| compound | space group | system | functional | result |
|---|---|---|---|---|
| monoclinic Ti₃Ta₂C₄ | C2/m, no. 12 | spin-orbit: if heavy | the Boltzmann equation for a metal (on r2SCAN's electron-phonon coupling, with PBEsol's spin-orbit correction) | phonon contribution to the electrical resistivity at room temperature at the r2SCAN level, with any spin-orbit coupling (SOC) correction included 28.27 μΩ·cm; r2SCAN electron-phonon resistivity at room temperature in the lowest-resistivity direction, including any SOC correction 26.04 μΩ·cm; ρ_max/ρ_min over directions (r2SCAN, SOC-corrected where applicable) 1.17; electronic mean free path ℓ at room temperature from r²SCAN, with any spin–orbit coupling correction included 9.5 nm; τ_Drude (300 K, r2SCAN, SOC-corrected where applicable) 20.8 fs; r2SCAN square-wire resistivity ρ (w = 8 nm, T = 300 K, any SOC correction included) 53.2 μΩ·cm |
| monoclinic Ti₅O₂ | C2/m, no. 12 | spin-orbit: if heavy | phonons alone in r2SCAN, at 300 K | phonon contribution to the electrical resistivity at room temperature at the r2SCAN level, with any spin-orbit coupling (SOC) correction included 62.77 μΩ·cm; electronic mean free path ℓ at room temperature from r²SCAN, with any spin–orbit coupling correction included 3.5 nm |